| Compound | Space group | System | measured | Method | Result |
|---|---|---|---|---|---|
| CrF6H2Rb | #15 | - | - | r2SCAN+U+rVV10 | intralayer hole effective mass 12 m_0; hole density-of-states effective mass 9.5 m_0; 300 K effective density of valence-band states N_V 7.4e+20 per cm³; energy separation to the next valence band of the same spin 0.01 eV; ΔE to VB top of opposite spin 2.16 eV |
| (001) NbO4V surface | #12 | terminated by 2 O over V, from the bulk band edges | - | HSE06 | valence band maximum below the vacuum level 6.09 eV |
| ordered Mg0.75Zn0.25Se | #215 | Zn_Mg center | - | the study of a defect in DD-RSH-CAM (with r2SCAN+rVV10's lattice and size correction) | donor level below the CBM (DD-RSH-CAM) 3.59 eV; min(E_T − E_V, E_C − E_T) for the deepest defect level in DD-RSH-CAM 0.51 eV |
| BiOF | P21/c | - | BiOF (zavaritskite, P4/nmm): refractive index 2.213 (at 589 nm, in the basal plane) | r2SCAN shifted to the HSE06 gap+SOC | n(589 nm) at 41° from c 2.14; refractive index at 589 nm for light polarized at 35° to a 2.17; refractive index for 589 nm light polarised parallel to the b-axis 2.23 |
| La4TcSi5O18 | P1 | - | - | r2SCAN | formation energy -3.12 eV atom⁻¹ |
| Sc2NiPt2 | Immm | - | - | r2SCAN | local magnetic moment on Ni 0.15 μB |
| Bi2PSn4 | #166 | Sn_i^{0} center, 28 atoms per supercell | - | OFR2 | D(E) averaged from about 0.4 eV below to about 0.4 eV above E_F 0.402 states/eV per atom |
| Te8VZr3 | #166 | nanosheet, 1 ML | - | r2SCAN | D(E) averaged from about 0.2 eV below to about 0.2 eV above E_F 0.396 states/eV per atom |